## Ba3ZnNb2O9 (P-3m1), interstitial H
r2SCAN with HSE06 band edges results
E_ZPL (hole capture, initial charge 0): 3.89 eV
relaxation energy for hole capture in charge state 0: 0.82 eV
mean phonon energy Eph for capture of a hole by the 0 charge state: 77 meV
lower bound on the Huang–Rhys factor S for hole capture in charge state 0: 10.6
classical barrier ΔEb for non-radiative hole capture in the 0 charge state: 2.88 eV
PL peak position for radiative hole capture by the 0 charge state: 3.07 eV